First-principles data

Q: What does r2SCAN meta-GGA give for B-Nb2O5 in C2/c?
A: The elastic stiffness constant C11 is 300 GPa, the elastic stiffness constant C12 is 97.5 GPa, the elastic stiffness constant C13 is 81.7 GPa, the elastic stiffness constant C22 is 208 GPa, the elastic stiffness constant C23 is 78.6 GPa and the elastic stiffness constant C33 is 174 GPa.

Q: What does r2SCAN meta-GGA give for Na2S2O8 in P-1?
A: The elastic stiffness constant C11 is 53.2 GPa, the elastic stiffness constant C12 is 21.7 GPa, the elastic stiffness constant C13 is 28.3 GPa, the elastic stiffness constant C22 is 54.9 GPa, the elastic stiffness constant C23 is 23.5 GPa and the elastic stiffness constant C33 is 74.1 GPa.

Q: What does r2SCAN+rVV10 give for ordered Mg₀.₂Cd₀.₈Se in I4̄?
A: The elastic stiffness constant C16 is 6.7 GPa.

Task: estimate the r2SCAN meta-GGA result for Y₃AgGa₃ in C2/m.
Answer: elastic stiffness constant C44 56.5 GPa, elastic stiffness constant C55 47.3 GPa, elastic stiffness constant C66 49.4 GPa, elastic stiffness constant C15 -2.3 GPa, elastic stiffness constant C25 6.3 GPa and elastic stiffness constant C35 3.2 GPa

Q: What does r2SCAN meta-GGA give for WCo₂Rh in Cmcm?
A: The elastic stiffness constant C11 is 413 GPa, the elastic stiffness constant C12 is 207 GPa, the elastic stiffness constant C13 is 169 GPa, the elastic stiffness constant C22 is 460 GPa, the elastic stiffness constant C23 is 128 GPa and the elastic stiffness constant C33 is 490 GPa.

Task: estimate the r2SCAN+rVV10 result for SrSn5Se6 in C2/m.
Answer: elastic stiffness constant C46 27.5 GPa

Task: estimate the r2SCAN+U result for Mg₂MnTa₂O₈ in C2/c.
Answer: elastic stiffness constant C44 80.6 GPa, elastic stiffness constant C55 58.7 GPa, elastic stiffness constant C66 53.3 GPa, elastic stiffness constant C15 13.7 GPa, elastic stiffness constant C25 2.9 GPa and elastic stiffness constant C35 23.3 GPa

Q: What does r2SCAN meta-GGA give for CaYIr2Ge4 in Immm?
A: The elastic stiffness constant C11 is 189 GPa, the elastic stiffness constant C12 is 60.6 GPa, the elastic stiffness constant C13 is 99.1 GPa, the elastic stiffness constant C22 is 256 GPa, the elastic stiffness constant C23 is 82.8 GPa and the elastic stiffness constant C33 is 185 GPa.

Task: estimate the r2SCAN meta-GGA result for SrBiO2(NO3) in Cm.
Answer: elastic stiffness constant C46 0.8 GPa

Task: estimate the r2SCAN meta-GGA result for barytocalcite BaCa(CO₃)₂.
Answer: elastic stiffness constant C11 131 GPa, elastic stiffness constant C12 31.9 GPa, elastic stiffness constant C13 35.8 GPa, elastic stiffness constant C22 147 GPa, elastic stiffness constant C23 55.9 GPa and elastic stiffness constant C33 74.1 GPa

Task: estimate the r2SCAN meta-GGA result for Ca₂IrPtGe₄ in Amm2.
Answer: elastic stiffness constant C11 117 GPa, elastic stiffness constant C12 104 GPa, elastic stiffness constant C13 36.2 GPa, elastic stiffness constant C22 174 GPa, elastic stiffness constant C23 51.1 GPa and elastic stiffness constant C33 90.6 GPa

Q: What does r2SCAN+rVV10 give for Bi₄V₂O₁₁ in P1?
A: The elastic stiffness constant C44 is 20.5 GPa, the elastic stiffness constant C55 is 17.5 GPa, the elastic stiffness constant C66 is 16.1 GPa, the elastic stiffness constant C14 is 4.3 GPa, the elastic stiffness constant C15 is -3.4 GPa and the elastic stiffness constant C16 is -2.5 GPa.

Q: What does r2SCAN+U give for CaLa₂FeO₆ in C2/m?
A: The elastic stiffness constant C11 is 230 GPa, the elastic stiffness constant C12 is 74.4 GPa, the elastic stiffness constant C13 is 94.6 GPa, the elastic stiffness constant C22 is 220 GPa, the elastic stiffness constant C23 is 113 GPa and the elastic stiffness constant C33 is 216 GPa.

Q: What does r2SCAN+rVV10 give for Ba₃AgN in P6₃/mmc (remark: elastically unstable)?
A: The elastic stiffness constant C11 is 27.6 GPa, the elastic stiffness constant C12 is 16.8 GPa, the elastic stiffness constant C13 is 4.7 GPa, the elastic stiffness constant C33 is 50.6 GPa and the elastic stiffness constant C44 is -13.9 GPa.

Task: estimate the r2SCAN meta-GGA result for Ag5Sn in C2.
Answer: elastic stiffness constant C46 -1.1 GPa

Task: estimate the r2SCAN meta-GGA result for TiPd6Al in P4/mmm.
Answer: elastic stiffness constant C11 245 GPa, elastic stiffness constant C12 163 GPa, elastic stiffness constant C13 161 GPa, elastic stiffness constant C33 242 GPa, elastic stiffness constant C44 108 GPa and elastic stiffness constant C66 106 GPa

Task: estimate the r2SCAN meta-GGA result for BaAg₂TiS₄ in I222.
Answer: elastic stiffness constant C44 14.1 GPa, elastic stiffness constant C55 10.0 GPa and elastic stiffness constant C66 19.3 GPa

Task: estimate the r2SCAN meta-GGA result for TaRuPdPt in Pmmm.
Answer: elastic stiffness constant C11 410 GPa, elastic stiffness constant C12 224 GPa, elastic stiffness constant C13 204 GPa, elastic stiffness constant C22 405 GPa, elastic stiffness constant C23 192 GPa and elastic stiffness constant C33 426 GPa

Task: estimate the r2SCAN meta-GGA result for La2YNi9 in R-3m.
Answer: elastic stiffness constant C11 200 GPa, elastic stiffness constant C12 114 GPa, elastic stiffness constant C13 85.7 GPa, elastic stiffness constant C33 191 GPa, elastic stiffness constant C44 44.6 GPa and elastic stiffness constant C14 6.0 GPa